Simulation summary

SbF3 (Pmmn)
functional: HSE06+D3
theoretical least direct gap: 6.52 eV
density: 4.37 g/cm³
energy above competing phases: 46 meV/atom
lab value: SbF3 (Ama2): density = 4.38 g/cm³

tantalum telluride Ta3Te2 (I4/mmm)
functional: r2SCAN+rVV10
net magnetic moment: 0.00 μB/atom

tetragonal AgCsCl2
functional: HSE
theoretical band gap: 3.69 eV
lab value: AgCsCl2 (Cmcm): optical gap = 4.38 eV (powder, indirect, microcrystals grown with NaCl additive (Na/Ag = 0.5), Tauc plot)

rubidium copper telluride RbCu3Te3 (P6_3/m)
functional: r²SCAN
remark: the magnetic order is undecided
net magnetic moment: 0.13 μB/atom

Yb-Cd-Pb compound YbCdPb (P6_3mc)
functional: r²SCAN
phonon-limited resistivity at 300 K: 35.8 μΩ cm

bismuth ruthenium fluoride BiRuF6 (R-3)
functional: r²SCAN
volume: 15.1 Å³/atom

Ho2CF2 (P-3m1)
functional: r²SCAN
shear modulus: 81 GPa
Young's modulus: 201 GPa

Zr2BBr2 (R-3m)
functional: rev-vdW-DF2
barrier to sliding: 0.97 meV/Å²
barrier to sliding, at the harder gap if there are two: 0.97 meV/Å²

wurtzite ZnS
functional: RPA
energy of the magnesium compound's zinc blende above its rock salt by the RPA: 70 meV per formula unit

Lu-Ir-Bi compound LuIrBi (F-43m), (110) slab
functional: r2SCAN+rVV10
work function: 3.97 eV

alpha-CsCl (Pm-3m), at 1.5 GPa
functional: PET-OMAD-S (machine-learned potential)
longitudinal speed of sound in a polycrystal: 3.164 km/s
transverse speed of sound in a polycrystal: 1.790 km/s
elastic Debye temperature: 188.1 K
lab value: CsCl (CsCl structure, Pm-3m) at ambient pressure: longitudinal speed of sound = 2.839 km/s (polycrystal, derived from elastic constants and density, VRH average); CsCl (CsCl type, Pm-3m) at ambient pressure: transverse speed of sound = 1.594 km/s (286 K, Hill average from single-crystal constants, ultrasonic pulse); CsCl (Pm-3m) at ambient pressure: Debye temperature = 175 K (from measurements near half the Debye temperature)

magnesium aluminum sulfide MgAl2S4 (R-3m), ultrathin sheet, 1 layer
functional: PBE+D3(BJ)
cleavage energy: 0.28 J/m2